crystal  symmetry  functional  result
TiGeO3  R-3  r2SCAN+rVV10  cell volume (hexagonal axes) 413.7 Å³; number of atoms in the cell 30
BaSr3H4N4  Imm2, No. 44  SCAN  cell volume 378.6 Å³; number of formula units Z 2
NbNiGe  I4/mmm  SOGGA  cell volume (12 atoms) 167.1 Å³
YBi3Se4F4  P3m1, No. 156  rVV10  cell volume (12 atoms) 271.4 Å³
BiSeI  P2_1/m, No. 11  HSE06+D3  cell volume (6 atoms) 220.1 Å³; volume per atom 36.68 Å³
Pb4Ge3Sn  P3m1, No. 156  DFT-HSE06  cell volume 267.3 Å³; number of formula units Z 1
Co2NiCu  Cm, No. 8  DFT (LDA)  cell volume (Z = 2) 82.00 Å³
B1 YN  -  DFT-PBEsol  cell volume 114.4 Å³; number of formula units Z 4
ordered BeS0.5Se0.5  P-4m2, No. 115  DFT-PBEsol  cell volume 61.85 Å³; number of atoms in the cell 4
RbCdSbBr3Cl3  P1, No. 1  PBE0+SOC  cell volume 325.4 Å³; number of atoms in the cell 9
CoFe2SnO6  R3, No. 146  r2SCAN+U  cell volume (hexagonal axes) 323.1 Å³; number of formula units Z 3; volume per atom 10.77 Å³
ScTaO4  I-4m2  MACE-MPA-0 (machine-learned potential)  cell volume 162.2 Å³; number of formula units Z 2
ZnNiMn3O8  R-3m, No. 166  r2SCAN+U  cell volume (hexagonal axes) 423.9 Å³; number of formula units Z 3
AgMg2GaSe2S2  Pmn2_1, No. 31  DFT-PBEsol  cell volume (Z = 2) 375.0 Å³
MgSbS2Cl  C2/m  SCAN  cell volume 451.6 Å³; number of formula units Z 4; volume per atom 22.58 Å³
SrTiGe  P4/nmm  DFT-PBE  cell volume 167.4 Å³; number of atoms in the cell 6
Sc3Hf4N8  C2/m  DFT-r2SCAN  cell volume 363.9 Å³; number of formula units Z 2; volume per atom 12.13 Å³
MgY2SnN4  I-42m, No. 121  DFT-r2SCAN  cell volume (16 atoms) 258.8 Å³; volume per atom 16.17 Å³
B2SeS2  C2/c, No. 15  r2SCAN+rVV10  cell volume 1320 Å³; number of formula units Z 16
YGa2  P6/mmm  DFT-PBEsol  cell volume (3 atoms) 60.63 Å³
BaSr2Au8Sn3  Pnnm, No. 58  DFT-r2SCAN  cell volume 662.5 Å³; number of atoms in the cell 28
RbCrF6  R-3  DFT-PBEsol  cell volume (hexagonal axes, Z = 3) 371.2 Å³
La2C2N4ClF  Pm, No. 6  DFT-PBEsol  cell volume (Z = 1) 148.8 Å³
Sc2Ir3Si4  Cmce, No. 64  DFT-r2SCAN  cell volume (Z = 4) 545.8 Å³
Rb2ZnSnSe4  I-4, No. 82  DFT-r2SCAN  cell volume (Z = 2) 515.4 Å³
Y4HfC4N  I4/m, No. 87  DFT-PBEsol  cell volume 294.7 Å³; number of formula units Z 2
La2GeS  I41/amd  DFT-r2SCAN  cell volume 454.4 Å³; number of formula units Z 4
PbSnO2Te  I4mm, No. 107  DFT-PBE  cell volume (Z = 2) 211.2 Å³
LaRh3O6  C2/m, No. 12  DFT-r2SCAN  cell volume 267.2 Å³; number of formula units Z 2
NbTi3Sb2P2  P3m1, No. 156  DFT-r2SCAN  cell volume 145.5 Å³; number of atoms in the cell 8; volume per atom 18.19 Å³
MgGa2SiO6  P-6m2, No. 187  PET-MAD-S 1.6 (machine-learned potential)  cell volume 100.7 Å³; number of formula units Z 1
K2SiP2  Ibam, No. 72  r2SCAN+rVV10  cell volume (Z = 4) 532.6 Å³